First-principles data

formula	symmetry	theory	result
F7TcTl2	C2/c	r²SCAN	unit-cell volume 649.6 Å³; number of atoms in the cell 40; volume per atom 16.24 Å³
rock-salt aluminium arsenide	Fm-3m	GGA-PBEsol	unit-cell volume 145.1 Å³; number of formula units Z 4
Ag2PbS2Se2Zr	C2	PET-MAD-S 1.6 (machine-learned potential)	unit-cell volume 415.6 Å³; number of formula units Z 2
sulvanite Cu3NbTe4	P-43m	r2SCAN+rVV10	unit-cell volume 206.6 Å³; number of atoms in the cell 8
Sc21Zr6N26	R-3m	r²SCAN	unit-cell volume (hexagonal axes, Z = 3) 1868 Å³
ThCr2Si2-type SrCo2Si2	I4/mmm	PET-OMat-S (machine-learned potential)	unit-cell volume 167.0 Å³; number of formula units Z 2
vacancy-ordered double perovskite Cs2WCl6	Fm-3m	r2SCAN+U	unit-cell volume 1128 Å³; number of atoms in the cell 36
GaRb2S2Se3Ta	C2	r2SCAN+rVV10	unit-cell volume (Z = 4) 1061 Å³; volume per atom 29.48 Å³